Q: What does r2SCAN with HSE06 band edges give for Sb on Ge's site in Be2Ge2AsP3 (C2)?
A: The ZPL position for hole capture by a center of charge 0 is 1.31 eV, the Franck–Condon shift for hole capture at charge 0 is 0.22 eV, the avg. phonon energy (h⁺ capture at q = 0) is 35 meV, the lower-bound Huang-Rhys factor for capture of a hole by the defect with charge 0 is 6.1, the classical hole capture barrier from the configuration coordinate diagram (initial charge 0) is 1.39 eV and the luminescence band maximum for radiative capture of a hole by the defect with charge 0 is 1.10 eV.

Q: What does DD-r2SCANH with spin-orbit coupling give for tetragonal Ti2Sr2BaO7 (I4/mmm, No. 139)?
A: The calculated band gap is 3.95 eV.

Task: estimate the r2SCAN+rVV10 result for rhombohedral U3NaRb3S8 (R-3m, No. 166).
Answer: effective density of states in the valence band at room temperature 6.3e+20 cm⁻³, separation of the two highest valence bands in the VBM spin channel 0.00 eV and energy distance to the opposite-spin VBM 1.45 eV

Q: What does r2SCAN give for V4Ru3Rh (P4/mmm)?
A: The single-crystal elastic constant C11 is 393 GPa, the single-crystal elastic constant C12 is 121 GPa, the single-crystal elastic constant C13 is 218 GPa, the single-crystal elastic constant C33 is 306 GPa, the single-crystal elastic constant C44 is 93.5 GPa and the single-crystal elastic constant C66 is 84.5 GPa.